| compound | space group | method | result |
|---|---|---|---|
| Ca-Mg-La-Ga compound CaMgLaGa | F-43m | LAK | volume of the unit cell (Z = 4) 462.6 Å³ |
| Li-Rh-Sc compound LiRhSc2 | Fm-3m | PBEsol | volume of the unit cell 272.3 Å³; number of atoms in the cell 16 |
| TaRu3 | P-6m2 | r2SCAN | volume of the unit cell (4 atoms) 58.52 Å³; volume per atom 14.63 Å³ |
| CuSnAs (copper tin arsenide) | P63mc | PET-MAD-S 1.6 (machine-learned potential) | volume of the unit cell 136.4 Å³; number of formula units Z 2 |
| Cd2SSe | P-4m2 | PBE | volume of the unit cell (4 atoms) 112.1 Å³ |
| wurtzite boron monophosphide | P63mc | PBEsol | volume of the unit cell 46.18 Å³; number of formula units Z 2 |
| Ge2AlGa3O8 | P1 | MACE-MPA-0 (machine-learned potential) | volume of the unit cell 214.1 Å³; number of formula units Z 1; volume per atom 15.30 Å³ |
| Nb-Pt-Sn compound Nb2PtSn | P4/mmm | r2SCAN | volume of the unit cell (Z = 1) 70.96 Å³ |